First-principles data

We ran revPBE on Ga2Al3Sb2As3 (space group R3m) and found that its cell volume V (hexagonal axes) is 811.6 Å³ and its number of formula units Z is 3. We ran revPBE on Al2Ni (space group P-3m1) and found that its conventional cell volume (3 atoms) is 41.96 Å³. We ran AM05 on cubic spinel CdIn2O4 and found that its volume of the conventional unit cell (56 atoms) is 778.4 Å³. We ran GGA-PBEsol on ordered Sn0.25Si0.25Ge0.5 (space group R3m) and found that its cell volume (hexagonal axes) is 298.0 Å³ and its number of atoms in the cell is 12. When Hf2O3Se (space group R-3m) is calculated with r2SCAN+rVV10, the volume of the unit cell (hexagonal axes, Z = 3) is 267.1 Å³. When K4PbO3(O2) (space group P-1) is calculated with r²SCAN, the volume of the unit cell (20 atoms) is 395.6 Å³. We ran optB86b-vdW on monoclinic WO3 (space group P21/c) and found that its unit cell volume is 419.2 Å³ and its number of atoms in the cell is 32. When CuMo8 (space group I4/mmm) is calculated with EAM (force field), the unit cell volume is 277.6 Å³, the number of formula units Z is 2 and the volume per atom is 15.42 Å³. When Ti2C (space group P-3m1) is calculated with r2SCAN+D3(BJ)-ATM, the conventional cell volume (3 atoms) is 39.37 Å³ and the volume per atom is 13.12 Å³. When WTeO6 (space group P312) is calculated with r²SCAN, the cell volume (8 atoms) is 90.16 Å³. When KYb(CO3)2 (space group C2/c) is calculated with r²SCAN, the cell volume V is 506.8 Å³ and the number of atoms in the cell is 40. When MgZr2TiC2N2 (space group R-3m) is calculated with r²SCAN, the volume of the conventional unit cell (hexagonal axes) is 277.2 Å³, the number of atoms in the cell is 24 and the volume per atom is 11.55 Å³.